Task: estimate the r2SCAN result for rhombohedral SrGeF in R-3m (absolute temperature 300 K).
Answer: lattice thermal conductivity 6.7 W/(m K), isotopically pure lattice thermal conductivity 6.8 W/(m K), lattice thermal conductivity in 100 nm grains 4.6 W/(m K), lattice thermal diffusivity 3.6 mm²/s, isochoric heat capacity 1.86 MJ/(m³ K) and heat capacity weighted anharmonic linewidth percent of frequency 2.0

Task: estimate the r2SCAN+rVV10 result for trigonal Bi2In2Te5 in P-3m1 (absolute temperature 300 K).
Answer: lattice thermal conductivity 0.56 W/(m K), isotopically pure lattice thermal conductivity 0.56 W/(m K), lattice thermal conductivity in 100 nm grains 0.52 W/(m K), lattice thermal diffusivity 0.44 mm²/s, isochoric heat capacity 1.26 MJ/(m³ K) and heat capacity weighted anharmonic linewidth percent of frequency 3.8

Q: What does r2SCAN give for Chevrel phase CeMo6S8 (absolute temperature 600 K) (remark: metallic, and in good metals electrons carry most of the heat; the lattice part leaves out scattering by electrons, so may be too high)?
A: The lattice thermal conductivity is 1.7 W/(m K), the isotopically pure lattice thermal conductivity is 1.7 W/(m K), the lattice thermal conductivity in 100 nm grains is 1.4 W/(m K), the lattice thermal diffusivity is 0.80 mm²/s, the isochoric heat capacity is 2.16 MJ/(m³ K) and the heat capacity weighted anharmonic linewidth percent of frequency is 2.5.

Q: What does r2SCAN+U give for trigonal SrFeRuO6 in P312 (absolute temperature 300 K)?
A: The lattice thermal conductivity is 7.4 W/(m K), the isotopically pure lattice thermal conductivity is 7.4 W/(m K), the lattice thermal conductivity in 100 nm grains is 5.4 W/(m K), the lattice thermal diffusivity is 3.1 mm²/s, the isochoric heat capacity is 2.39 MJ/(m³ K) and the heat capacity weighted anharmonic linewidth percent of frequency is 1.3.

Q: What does r2SCAN give for MnCrVS4 in Cm (at 300 K)?
A: The lattice thermal conductivity (a) is 3.5 W/(m K), the lattice thermal conductivity (b) is 4.1 W/(m K) and the lattice thermal conductivity (c) is 3.2 W/(m K).

Q: What does r2SCAN give for monoclinic SrZnAs2O7 in P21/c (absolute temperature 600 K)?
A: The lattice thermal conductivity is 1.4 W/(m K), the isotopically pure lattice thermal conductivity is 1.4 W/(m K), the lattice thermal conductivity in 100 nm grains is 1.2 W/(m K), the lattice thermal diffusivity is 0.49 mm²/s, the isochoric heat capacity is 2.74 MJ/(m³ K) and the heat capacity weighted anharmonic linewidth percent of frequency is 5.4.

Q: What does r2SCAN give for orthorhombic La2HfO5 in Pnma (absolute temperature 600 K)?
A: The lattice thermal conductivity is 2.9 W/(m K), the isotopically pure lattice thermal conductivity is 2.9 W/(m K), the lattice thermal conductivity in 100 nm grains is 2.2 W/(m K), the lattice thermal diffusivity is 1.2 mm²/s, the isochoric heat capacity is 2.39 MJ/(m³ K) and the heat capacity weighted anharmonic linewidth percent of frequency is 5.2.

Task: estimate the r2SCAN+rVV10 result for AgCuPSe4 in I-4 (at 300 K) (remark: metallic, and in good metals electrons carry most of the heat; the lattice part leaves out scattering by electrons, so may be too high).
Answer: lattice thermal conductivity 0.83 W/(m K), isotopically pure lattice thermal conductivity 0.83 W/(m K), lattice thermal conductivity in 100 nm grains 0.68 W/(m K), lattice thermal diffusivity 0.52 mm²/s, isochoric heat capacity 1.59 MJ/(m³ K) and heat capacity weighted anharmonic linewidth percent of frequency 4.9

Task: estimate the r2SCAN result for monoclinic Ca4Hf4O11 in Pm (absolute temperature 600 K).
Answer: lattice thermal conductivity 2.0 W/(m K), isotopically pure lattice thermal conductivity 2.0 W/(m K), lattice thermal conductivity in 100 nm grains 1.8 W/(m K), lattice thermal diffusivity 0.70 mm²/s, isochoric heat capacity 2.92 MJ/(m³ K) and heat capacity weighted anharmonic linewidth percent of frequency 7.2

Task: estimate the r2SCAN+rVV10 result for monoclinic La2Se3 in P21/m (absolute temperature 600 K).
Answer: lattice thermal conductivity 1.2 W/(m K), isotopically pure lattice thermal conductivity 1.2 W/(m K), lattice thermal conductivity in 100 nm grains 1.0 W/(m K), lattice thermal diffusivity 0.90 mm²/s, isochoric heat capacity 1.36 MJ/(m³ K) and heat capacity weighted anharmonic linewidth percent of frequency 3.1

Task: estimate the r2SCAN+rVV10 result for rhombohedral KLaTe2 in R-3m (absolute temperature 300 K).
Answer: lattice thermal conductivity 3.0 W/(m K), isotopically pure lattice thermal conductivity 3.0 W/(m K), lattice thermal conductivity in 100 nm grains 2.3 W/(m K), lattice thermal diffusivity 2.8 mm²/s, isochoric heat capacity 1.06 MJ/(m³ K) and heat capacity weighted anharmonic linewidth percent of frequency 1.4

Task: estimate the r2SCAN+U result for HTB-FeF3 in Cmcm (at 300 K).
Answer: lattice thermal conductivity 3.5 W/(m K), isotopically pure lattice thermal conductivity 3.5 W/(m K), lattice thermal conductivity in 100 nm grains 3.0 W/(m K), lattice thermal diffusivity 1.5 mm²/s, isochoric heat capacity 2.31 MJ/(m³ K) and heat capacity weighted anharmonic linewidth percent of frequency 3.1

Q: What does r2SCAN give for orthorhombic CaScGaS4 in Imma (absolute temperature 600 K)?
A: The lattice thermal conductivity is 3.7 W/(m K), the isotopically pure lattice thermal conductivity is 3.8 W/(m K), the lattice thermal conductivity in 100 nm grains is 2.7 W/(m K), the lattice thermal diffusivity is 2.0 mm²/s, the isochoric heat capacity is 1.84 MJ/(m³ K) and the heat capacity weighted anharmonic linewidth percent of frequency is 3.3.

Task: estimate the r2SCAN+rVV10 result for K4HgSb2 in R-3m (at 300 K).
Answer: lattice thermal conductivity 0.90 W/(m K), isotopically pure lattice thermal conductivity 0.90 W/(m K), lattice thermal conductivity in 100 nm grains 0.69 W/(m K), lattice thermal diffusivity 0.95 mm²/s, isochoric heat capacity 0.94 MJ/(m³ K) and heat capacity weighted anharmonic linewidth percent of frequency 3.7

Q: What does r2SCAN+rVV10 give for tetragonal CaIn2Te4 in I422 (absolute temperature 300 K)?
A: The lattice thermal conductivity is 0.63 W/(m K), the isotopically pure lattice thermal conductivity is 0.63 W/(m K), the lattice thermal conductivity in 100 nm grains is 0.56 W/(m K), the lattice thermal diffusivity is 0.52 mm²/s, the isochoric heat capacity is 1.20 MJ/(m³ K) and the heat capacity weighted anharmonic linewidth percent of frequency is 7.9.

Task: estimate the r2SCAN result for monoclinic ZnNbO3F in C2/m (absolute temperature 600 K).
Answer: lattice thermal conductivity (a) 1.9 W/(m K), lattice thermal conductivity (b) 3.4 W/(m K) and lattice thermal conductivity (c) 3.1 W/(m K)

Q: What does r2SCAN give for orthorhombic TiRu7O16 in Immm (absolute temperature 600 K)?
A: The lattice thermal conductivity is 7.0 W/(m K), the isotopically pure lattice thermal conductivity is 7.0 W/(m K), the lattice thermal conductivity in 100 nm grains is 4.8 W/(m K), the lattice thermal diffusivity is 1.9 mm²/s, the isochoric heat capacity is 3.61 MJ/(m³ K) and the heat capacity weighted anharmonic linewidth percent of frequency is 3.2.

Task: estimate the r2SCAN+U result for monoclinic Ca2AlVO5 in Cm (absolute temperature 600 K).
Answer: lattice thermal conductivity 2.4 W/(m K), isotopically pure lattice thermal conductivity 2.4 W/(m K), lattice thermal conductivity in 100 nm grains 2.3 W/(m K), lattice thermal diffusivity 0.76 mm²/s, isochoric heat capacity 3.19 MJ/(m³ K) and heat capacity weighted anharmonic linewidth percent of frequency 5.5

Q: What does r2SCAN give for MgBe2S3 in Cc (at 600 K)?
A: The lattice thermal conductivity (a) is 9.7 W/(m K), the lattice thermal conductivity (b) is 9.7 W/(m K) and the lattice thermal conductivity (c) is 9.7 W/(m K).

Q: What does r2SCAN+rVV10 give for orthorhombic BiCuSe2 in Pnma (absolute temperature 300 K)?
A: The lattice thermal conductivity is 1.5 W/(m K), the isotopically pure lattice thermal conductivity is 1.5 W/(m K), the lattice thermal conductivity in 100 nm grains is 1.0 W/(m K), the lattice thermal diffusivity is 0.94 mm²/s, the isochoric heat capacity is 1.63 MJ/(m³ K) and the heat capacity weighted anharmonic linewidth percent of frequency is 4.6.

Task: estimate the r2SCAN result for orthorhombic NaAuO2 in Cmcm (absolute temperature 300 K).
Answer: lattice thermal conductivity (a) 2.0 W/(m K), lattice thermal conductivity (b) 2.7 W/(m K) and lattice thermal conductivity (c) 13 W/(m K)

Task: estimate the r2SCAN result for Li8SiO6 in P63cm (at 300 K).
Answer: lattice thermal conductivity (a) 9.1 W/(m K), lattice thermal conductivity (b) 9.1 W/(m K) and lattice thermal conductivity (c) 7.8 W/(m K)

Q: What does r2SCAN give for orthorhombic CaAgP in Pnma (absolute temperature 300 K)?
A: The lattice thermal conductivity is 1.7 W/(m K), the isotopically pure lattice thermal conductivity is 1.7 W/(m K), the lattice thermal conductivity in 100 nm grains is 1.3 W/(m K), the lattice thermal diffusivity is 0.89 mm²/s, the isochoric heat capacity is 1.95 MJ/(m³ K) and the heat capacity weighted anharmonic linewidth percent of frequency is 2.9.

Task: estimate the r2SCAN result for Ca4Bi2O9 in P-3c1 (at 600 K).
Answer: lattice thermal conductivity (a) 3.1 W/(m K), lattice thermal conductivity (b) 3.1 W/(m K) and lattice thermal conductivity (c) 2.6 W/(m K)